Calculated properties

Calculations on GaAl2As3 (Cm) with GFN1-xTB (tight binding) yield a volume of the unit cell of 268.6 Å³ and a number of atoms in the cell of 12. With r²SCAN, we obtain for RuS3O9 (Cc) a unit cell volume (Z = 4) of 707.2 Å³ and a volume per atom of 13.60 Å³. With r2SCAN+rVV10, we obtain for TmSb (F-43m) a volume of the conventional unit cell of 328.4 Å³ and a number of formula units Z of 4. Calculations on Lu2TiS5 (C2/m) with rev-vdW-DF2 yield a unit cell volume of 364.5 Å³ and a number of formula units Z of 2. Calculations on Al2Cu (P4/mmm) with r2SCAN+rVV10 yield a unit cell volume (3 atoms) of 47.32 Å³. With r²SCAN, we obtain for Li22Cu4O13 (C2/m) a conventional cell volume (Z = 2) of 677.8 Å³. Calculations on GeS (R3m) with MACE-MPA-0 (machine-learned potential) yield a unit cell volume (hexagonal axes) of 126.0 Å³, a number of formula units Z of 3 and a volume per atom of 21.01 Å³. Calculations on Hf3Zr2WN6 (P3m1) with GGA-PBEsol yield a unit cell volume (Z = 1) of 135.1 Å³. With SevenNet-l3i5 (machine-learned potential), we obtain for Rb2LiAlF6 (P-3m1) a conventional cell volume of 157.4 Å³ and a number of atoms in the cell of 10. Calculations on Nb2Mn (I4/mcm) with r²SCAN yield a cell volume (Z = 4) of 196.2 Å³. With GGA-PBEsol, we obtain for Na3InCl6 (R-3) a cell volume (hexagonal axes, 30 atoms) of 756.0 Å³. Calculations on Ba8Cr7AsF40 (P1) with r2SCAN+U yield a unit cell volume of 794.1 Å³, a number of atoms in the cell of 56 and a volume per atom of 14.18 Å³. With HSE06, we obtain for GaVO4 (I-4) (remark: doubtful: two programs disagree under PBEsol) a unit cell volume of 249.5 Å³ and a number of atoms in the cell of 12. Calculations on PdAuIn4 (P4/mmm) with PET-OMat-S (machine-learned potential) yield a unit cell volume of 141.5 Å³ and a number of formula units Z of 1. Calculations on Ge2SeS3 (Pmc2_1) with GGA-PBEsol yield a unit cell volume of 235.6 Å³ and a number of formula units Z of 2. With HSE06, we obtain for Sr4TaSbN2O6 (Amm2) a cell volume V of 411.1 Å³ and a number of formula units Z of 2. With r2SCAN+U, we obtain for NaV4O10 (P2_1/m) a conventional cell volume (Z = 2) of 383.4 Å³ and a volume per atom of 12.78 Å³. Calculations on CuP (Cmcm) with r²SCAN yield a volume of the conventional unit cell of 119.0 Å³, a number of atoms in the cell of 8 and a volume per atom of 14.88 Å³. Calculations on Pd2In3 (P-3m1) with HSE06 yield a cell volume V (Z = 1) of 100.0 Å³ and a volume per atom of 20.01 Å³. Calculations on KO3Br (R3m) with GGA-PBEsol yield a volume of the unit cell (hexagonal axes) of 249.4 Å³ and a number of formula units Z of 3. Calculations on Ni3Sb (Pmmn) with r²SCAN yield a conventional cell volume of 100.2 Å³, a number of formula units Z of 2 and a volume per atom of 12.53 Å³. With AM05, we obtain for Ca3RhO6 (Fm-3m) a cell volume V of 528.8 Å³ and a number of atoms in the cell of 40. With optPBE-vdW, we obtain for SrSbPO6 (P312) a unit cell volume of 118.0 Å³ and a number of formula units Z of 1. With vdW-DF3-opt2, we obtain for CsInTe2 (C2/c) a unit cell volume of 2739 Å³ and a number of formula units Z of 16. Calculations on SrMn2GaGe (I4mm) with r²SCAN yield a unit cell volume of 205.7 Å³, a number of atoms in the cell of 10 and a volume per atom of 20.57 Å³. With GGA-PBEsol, we obtain for Mg2In2Br5Cl (I4/mmm) a volume of the unit cell of 554.3 Å³ and a number of formula units Z of 2. Calculations on Sc3NiIn2 (P4/mmm) with GGA-PBEsol yield a unit-cell volume of 117.2 Å³ and a number of formula units Z of 1. Calculations on BaGa3In (I4mm) with LDA yield a unit cell volume of 231.2 Å³ and a number of atoms in the cell of 10. With MACE-MPA-0 (machine-learned potential), we obtain for SrLi2SiTe4 (I-42m) a volume of the conventional unit cell (Z = 2) of 482.4 Å³. Calculations on Be3Mn4Ge3O12Se (P-43n) with r2SCAN+U yield a volume of the unit cell of 617.8 Å³ and a number of atoms in the cell of 46. Calculations on Hf4P (Pm-3m) with r²SCAN yield a unit-cell volume of 112.5 Å³, a number of formula units Z of 1 and a volume per atom of 22.51 Å³. Calculations on Ta2Al4C5 (R-3m) with r2SCAN+rVV10 yield a unit cell volume (hexagonal axes) of 367.9 Å³ and a number of formula units Z of 3.